When In2Se2S (space group I41md, tetragonal) is calculated with r2SCAN and r2SCAN+rVV10 (remark: signs depend on the cell's orientation), the electronic contribution to the Pockels coefficient r33 is -1.85 pm/V, the electronic contribution to the Pockels coefficient r13 is 0.74 pm/V and the electronic contribution to the Pockels coefficient r51 is 0.77 pm/V. We ran r²SCAN on Cu4HfS4 (space group I-42m, tetragonal) (remark: signs depend on the cell's orientation) and found that its electronic contribution to the Pockels coefficient r41 is 3.54 pm/V and its electronic contribution to the Pockels coefficient r63 is 3.45 pm/V. We ran r²SCAN on ZnIn2SnP4 (space group I-42m) (remark: signs depend on the cell's orientation) and found that its electronic contribution to the Pockels coefficient r63 is -3.16 pm/V and its electronic contribution to the Pockels coefficient r41 is -3.16 pm/V. When PbGe4O9 (space group C2) is calculated with r²SCAN (remark: signs depend on the cell's orientation), the electronic contribution to the Pockels coefficient r22 is 0.13 pm/V, the electronic contribution to the Pockels coefficient r61 is -0.20 pm/V, the electronic contribution to the Pockels coefficient r12 is -0.20 pm/V, the electronic contribution to the Pockels coefficient r63 is -0.22 pm/V, the electronic contribution to the Pockels coefficient r52 is -0.22 pm/V and the electronic contribution to the Pockels coefficient r41 is -0.20 pm/V. When beta-Cu2HgI4 (space group I-42m) is calculated with r2SCAN and r2SCAN+rVV10 (remark: signs depend on the cell's orientation), the electronic contribution to the Pockels coefficient r41 is 7.49 pm/V and the electronic contribution to the Pockels coefficient r63 is 7.71 pm/V. We ran r²SCAN on TaIrGe (space group F-43m, cubic) (remark: signs depend on the cell's orientation) and found that its electronic contribution to the Pockels coefficient r41 is -0.39 pm/V. When TiAuIn (space group F-43m, cubic) is calculated with r²SCAN (remark: signs depend on the cell's orientation), the electronic contribution to the Pockels coefficient r41 is -0.07 pm/V. When AlPO4 (space group I-4) is calculated with r²SCAN (remark: signs depend on the cell's orientation), the electronic contribution to the Pockels coefficient r41 is -0.36 pm/V and the electronic contribution to the Pockels coefficient r63 is -0.36 pm/V. We ran r²SCAN on In7RhGeO8 (space group F-43m, cubic) (remark: signs depend on the cell's orientation) and found that its electronic contribution to the Pockels coefficient r41 is -3.78 pm/V. We ran r²SCAN on KLiN2H4S2O6 (space group P21) (remark: signs depend on the cell's orientation) and found that its electronic contribution to the Pockels coefficient r22 is -0.12 pm/V, its electronic contribution to the Pockels coefficient r12 is 0.12 pm/V, its electronic contribution to the Pockels coefficient r52 is 0.13 pm/V, its electronic contribution to the Pockels coefficient r43 is -0.07 pm/V, its electronic contribution to the Pockels coefficient r63 is 0.13 pm/V and its electronic contribution to the Pockels coefficient r61 is 0.12 pm/V. When BN (space group Fmm2) is calculated with r2SCAN and r2SCAN+rVV10 (remark: signs depend on the cell's orientation), the electronic contribution to the Pockels coefficient r33 is -2.90 pm/V, the electronic contribution to the Pockels coefficient r13 is 2.89 pm/V, the electronic contribution to the Pockels coefficient r51 is 2.87 pm/V, the electronic contribution to the Pockels coefficient r23 is 1.02 pm/V and the electronic contribution to the Pockels coefficient r42 is 0.59 pm/V. When Tl3V5O14 (space group P31m) is calculated with r²SCAN (remark: signs depend on the cell's orientation), the electronic contribution to the Pockels coefficient r51 is 3.25 pm/V, the electronic contribution to the Pockels coefficient r13 is 2.37 pm/V, the electronic contribution to the Pockels coefficient r33 is 0.82 pm/V and the electronic contribution to the Pockels coefficient r11 is -0.29 pm/V.